MgLaNi<sub>2</sub>Sb<sub>2</sub> (space group P-3m1, No. 164) by SevenNet-0 (machine-learned potential) => lowest optical phonon frequency at Γ (imaginary shown as negative) 51.79 1/cm
Be<sub>2</sub>Br<sub>3</sub>I (space group Cm, No. 8) by r²SCAN+D3(BJ) => lowest optical phonon frequency at Γ (imaginary shown as negative) 45.40 1/cm
LiSbO<sub>2</sub> (space group P2<sub>1</sub>/m, No. 11) by MACE-MPA-0+D3(BJ) (machine-learned potential) (remark: doubtful: it relaxed to a cell whose proportions differ from the given one's by over 8%) => lowest optical phonon frequency at Γ (imaginary shown as negative) 113.2 1/cm
Na2LiTaS4 (space group P-42m), -1% uniaxial strain along [100] by PBEsol => lowest optical phonon frequency at Γ (imaginary shown as negative) 38.62 1/cm
Sr<sub>2</sub>IrRhIn<sub>4</sub> (space group Amm2, No. 38) by PBEsol => lowest optical phonon frequency at Γ (imaginary shown as negative) 75.39 1/cm
NaLi<sub>3</sub>Be<sub>2</sub>S<sub>4</sub> (space group Cm, No. 8) by HSE06 => lowest optical phonon frequency at Γ (imaginary shown as negative) 51.26 1/cm
SiC (space group P42/mnm) by PET-OMAD-S+D3(BJ) (machine-learned potential) => lowest optical phonon frequency at Γ (imaginary shown as negative) 134.7 1/cm
In<sub>5</sub>Ga<sub>2</sub>N<sub>3</sub>As<sub>4</sub> (space group R3m, No. 160) by PET-OMAD-S (machine-learned potential) => lowest optical phonon frequency at Γ (imaginary shown as negative) 23.42 1/cm
NaH3N3C3O3Cl (space group R3m) by r²SCAN => lowest optical phonon frequency at Γ (imaginary shown as negative) 53.38 1/cm, average ε<sub>∞</sub> 2.289, mean long-wavelength refractive index 1.513, birefringence n<sub>∥</sub> − n<sub>⊥</sub> relative to the optic axis -0.229
Y<sub>2</sub>ScInN<sub>4</sub> (space group Cmmm, No. 65) by PBEsol => lowest optical phonon frequency at Γ (imaginary shown as negative) 86.53 1/cm
Mg<sub>3</sub>HgO<sub>4</sub> (space group C2/m, No. 12) by PET-MAD-S 1.6 (machine-learned potential) => lowest optical phonon frequency at Γ (imaginary shown as negative) 85.81 1/cm, mean phonon thermal conductivity κ<sub>ph</sub> at a temperature of 300 K 3.428 W/mK, lattice thermal conductivity (κ<sub>xx</sub> + κ<sub>yy</sub> + κ<sub>zz</sub>)/3 at room temperature with one isotope per element 3.450 W/mK
MgPtPd<sub>2</sub> (space group P4/mmm, No. 123), (001)-plane biaxial strain: +2% by optPBE-vdW => lowest optical phonon frequency at Γ (imaginary shown as negative) 108.4 1/cm
β-GaN, +0.75% axial strain in the [111] direction by PBEsol => lowest optical phonon frequency at Γ (imaginary shown as negative) 529.0 1/cm, mean phonon thermal conductivity κ<sub>ph</sub> at a temperature of 300 K 201.0 W/mK, κ<sub>ph</sub>(300 K) perpendicular to the c axis 202.9 W/mK, c-axis κ<sub>lat</sub> at room temperature 197.3 W/mK, lattice thermal conductivity (κ<sub>xx</sub> + κ<sub>yy</sub> + κ<sub>zz</sub>)/3 at room temperature with one isotope per element 280.7 W/mK [measured: GaN (P63mc): thermal conductivity 2.2 W/(cm K), or 220 W/(m K) (n-type), thermal conductivity 2 W/(cm K) (single crystal, 1e+18 carriers per cm³, in the basal plane, 298 K, n-type, laser flash), thermal conductivity 2 W/(cm K) (single crystal, 1e+18 carriers per cm³, along c, 298 K, n-type, laser flash)]
pyrite-type SnO<sub>2</sub> by HSE06 => lowest optical phonon frequency at Γ (imaginary shown as negative) 115.9 1/cm
LiIrO2 (space group P-3m1) by LDA => lowest optical phonon frequency at Γ (imaginary shown as negative) -194.1 1/cm, average ε<sub>∞</sub> 6.390, mean long-wavelength refractive index 2.528, birefringence n<sub>∥</sub> − n<sub>⊥</sub> relative to the optic axis -0.654
Sr<sub>4</sub>Ag (space group Pm-3m, No. 221) by PET-OMat-S (machine-learned potential) => lowest optical phonon frequency at Γ (imaginary shown as negative) 38.36 1/cm
Sc<sub>4</sub>Se<sub>3</sub>SCl<sub>4</sub> (space group Fmm2, No. 42), +2% biaxial (001) strain at constant perpendicular cell length by rVV10 => lowest optical phonon frequency at Γ (imaginary shown as negative) 78.59 1/cm
LaCuZnGa<sub>2</sub> (space group I-4m2, No. 119) by AM05 => lowest optical phonon frequency at Γ (imaginary shown as negative) 46.06 1/cm
Sr<sub>2</sub>Sc<sub>2</sub>Si<sub>2</sub>O (space group I4/mmm, No. 139) by r²SCAN => lowest optical phonon frequency at Γ (imaginary shown as negative) 105.8 1/cm
BaPbPdSi2 (space group I4mm), same cell size and shape as BaPdGeSi2 by r²SCAN => lowest optical phonon frequency at Γ (imaginary shown as negative) 61.29 1/cm
PbSnS<sub>2</sub> (space group R3m, No. 160) by HSE06 => lowest optical phonon frequency at Γ (imaginary shown as negative) 41.46 1/cm
TiIr<sub>3</sub>O<sub>8</sub> (space group R-3, No. 148) by PET-MAD-S 1.6 (machine-learned potential) => lowest optical phonon frequency at Γ (imaginary shown as negative) 155.0 1/cm
BeCd<sub>2</sub>ZnS<sub>4</sub> (space group R3m, No. 160) by r²SCAN => lowest optical phonon frequency at Γ (imaginary shown as negative) 32.30 1/cm, average ε<sub>∞</sub> 5.387, mean long-wavelength refractive index 2.321, birefringence n<sub>∥</sub> − n<sub>⊥</sub> relative to the optic axis 0.069
BaPbWO<sub>6</sub> (space group P312, No. 149) by PBEsol => lowest optical phonon frequency at Γ (imaginary shown as negative) 28.71 1/cm, average ε<sub>∞</sub> 5.073, mean long-wavelength refractive index 2.252